Computed values

monoclinic Ba2CaUO6 (barium calcium uranium oxide) (C2/m), Ca-on-U antisite | r²SCAN with HSE06 band edges | unpaired electron count at charge +1: 1 | unpaired electron count at charge 0: 4 | unpaired electron count at charge -1: 1 | unpaired electron count at charge -2: 0.00 | unpaired electron count at charge -3: 1 | unpaired electron count at charge -4: 0.00
double perovskite strontium magnesium tungstate (I4/m), Mg-on-W antisite | r²SCAN with HSE06 band edges (remark: further charges may be stable) | unpaired electron count at charge -2: 2 | unpaired electron count at charge -3: 1 | unpaired electron count at charge -4: 0.00
rhombohedral ZnAlAsSe (R3m), In atom occupying a Zn lattice site | r²SCAN with HSE06 band edges | unpaired electron count at charge +1: 0.00 | unpaired electron count at charge 0: 1 | unpaired electron count at charge -1: 0.00
chalcopyrite zinc tin diphosphide (I-42d), Sb atom occupying a Sn lattice site | r²SCAN with HSE06 band edges | unpaired electron count at charge +1: 0.00 | unpaired electron count at charge 0: 1 | unpaired electron count at charge -1: 0.00
perovskite yttrium orthoscandate, Sc-site vacancy | r²SCAN with HSE06 band edges (remark: further charges may be stable) | unpaired electron count at charge +1: 0.00 | unpaired electron count at charge -2: 1 | unpaired electron count at charge -3: 0.00
triclinic NbSe2Cl2 (P-1), Cl-site vacancy, on the 2i (0.42, 0.85, 0.22) site | r²SCAN+rVV10 with HSE06 band edges | unpaired electron count at charge +1: 0.00 | unpaired electron count at charge 0: 1 | unpaired electron count at charge -1: 0.00
wolframite-type ScTaO4 (P2/c), Co on Sc's site | r²SCAN with HSE06 band edges | unpaired electron count at charge +3: 3 | unpaired electron count at charge +2: 2 | unpaired electron count at charge +1: 1 | unpaired electron count at charge 0: 4 | unpaired electron count at charge -1: 3 | unpaired electron count at charge -2: 2
α-trisilicon tetranitride (P31c), As at an interstitial site | r²SCAN with HSE06 band edges (remark: further charges may be stable) | unpaired electron count at charge -3: 0.00
tetragonal YZnAsO (P4/nmm), Cr atom occupying a Zn lattice site | r²SCAN with HSE06 band edges (remark: further charges may be stable) | unpaired electron count at charge +1: 3 | unpaired electron count at charge 0: 4 | unpaired electron count at charge -1: 5
tetragonal ScGeSbO6 (P42nm), Ge-site vacancy | r²SCAN with HSE06 band edges | unpaired electron count at charge +1: 1 | unpaired electron count at charge 0: 0.00 | unpaired electron count at charge -3: 1 | unpaired electron count at charge -4: 0.00
rutile titanium(IV) oxide, Ga atom occupying a Ti lattice site | r²SCAN with HSE06 band edges | unpaired electron count at charge +1: 0.00 | unpaired electron count at charge 0: 1 | unpaired electron count at charge -1: 0.00
tetragonal Na2UF8 (sodium uranium fluoride) (I4/mmm), Na-site vacancy | r²SCAN with HSE06 band edges | unpaired electron count at charge +1: 0.00 | unpaired electron count at charge 0: 1 | unpaired electron count at charge -1: 0.00